Computed values

Br2 Cl4 Cs2 Se1 (I4/mmm)
functional: PET-OMat-S+D3(BJ) (machine-learned potential)
elastic modulus C44: 9.41 GPa
Poisson's ratio (Hill): 0.251
longitudinal acoustic velocity (polycrystalline average): 2.400 km/s
polycrystalline shear wave velocity: 1.385 km/s
Debye temperature from elastic constants: 143.7 K

Cr1 Mn1 Zr1 (Imma)
functional: r²SCAN
spectral reflectance R(λ) at 450 nm: 52 %
spectral reflectance R(λ) at 550 nm: 56 %
spectral reflectance R(λ) at 633 nm: 54 %
spectral reflectance R(λ) at 650 nm: 54 %

Pu1 Rb2 Sc1 Se4 (P2/m)
functional: r2SCAN+rVV10
net magnetization: 0.25 T

Ni1 V2 (P4₂/mnm)
functional: r²SCAN
number of 3d electrons per vanadium atom in filled states: 4.0
centre of gravity of the occupied V 3d states with respect to the Fermi energy: -1.81 eV
number of 3d electrons per nickel atom in filled states: 8.7
centre of gravity of the occupied Ni 3d states with respect to the Fermi energy: -2.72 eV

Ag2 Cd1 Si1 Te4 (I4̄2m), electron carriers
functional: r2SCAN + spin-orbit coupling
remark: The undoped crystal's own electrons and holes change the coefficient by 10 μV/K or more up to 10¹⁸ per cm³ at 900 K, and the second set's often at heavier doping and lower temperature too. Those values hang on the gap, and on giving electrons and holes the same relaxation time. r2SCAN usually makes a gap too narrow. HSE06 gives these bands a gap of 0.90 eV
maximum S²σ/τ at 300 K for abs(S) ≥ 100 μV/K: 1.1 ×10¹⁰ W/(m K² s)
maximum S²σ/τ at 600 K for abs(S) ≥ 100 μV/K: 13 ×10¹⁰ W/(m K² s)

ZrAu (Cmcm), (110) surface
functional: r2SCAN+rVV10
surface energy per unit area: 1.81 J/m^2

monolayer SiH stacked on monolayer SbI₃
functional: r2SCAN+rVV10 with HSE06 band edges
band offset CBM(SiH) − CBM(SbI₃): 1.38 eV

Tl2Ni3Se4 (Fmmm)
functional: BEEF-vdW
remark: doubtful: the gap is so narrow that the bands may be crossed or inverted
calculated lowest direct band-gap energy E_dir: 0.163 eV

Ba2 Pb1 Ru1 S6 (P4/mmm), at 4 GPa
functional: r²SCAN
magnetic moment: 0.31 μ_B/atom

zinc-blende ZnTe, O substituting for Te (O_Te), in the growth that favours it most
functional: r2SCAN+rVV10 with HSE06 band edges
energy of formation for net charge 0 with the electron chemical potential at the VBM: 1.93 eV
energy of formation for net charge -1 with the electron chemical potential at the VBM: 3.54 eV
energy of formation for net charge -2 with the electron chemical potential at the VBM: 5.57 eV

Hg2 Mg1 S3 (Cmc2₁), Fe substituting for Mg (Fe_Mg)
functional: r2SCAN+rVV10 with HSE06 band edges
remark: further charges may be stable
(0/+) level relative to the valence band maximum: 1.26 eV
(0/+) level's depth below the conduction band minimum: 0.49 eV

LaNi2Ir (R-3m)
functional: r²SCAN
total DOS at the Fermi energy calculated with SOC: 0.44 per eV per atom
E_coh (SOC): 5.26 eV per atom

huntite-type lanthanum iron borate, at 600 K
functional: r2SCAN+U
frequency below which phonons contribute 50% of κ_L: 91 cm-1
frequency below which phonons contribute 90% of κ_L: 257 cm-1

Ba2Cu3InGe4 (P-4m2)
functional: r²SCAN
spectral reflectance R(λ) at 450 nm: 45 %
spectral reflectance R(λ) at 550 nm: 44 %
spectral reflectance R(λ) at 633 nm: 46 %
spectral reflectance R(λ) at 650 nm: 46 %

BiNb2O6F (Imma)
functional: HSE
N_v*K* (electrons, HSE06): 0.9
HSE06 conduction-band effective mass in the light-mass direction: 0.66 m0
effective mass m* of electrons along the axis of largest mass from the HSE06 hybrid functional: 1.27 m0
smallest HSE06 direct gap between the first and second conduction bands near the band edge: 0.28 eV
assured n-type complexity factor calculated with the HSE06 hybrid functional: 0.9
assured electron density-of-states effective mass (HSE06): 0.80 m0

amorphous Zn59Sn24In17 oxide
functional: r2SCAN+rVV10
remark: a learned potential made the glass
volumetric mass density: 6.214 g/cc
E: 113.147 GPa
mean number of nearest neighbours around a cation: 4.922
average bond length d_avg: 2.048 Å
per-atom formation energy: -1.656 eV per atom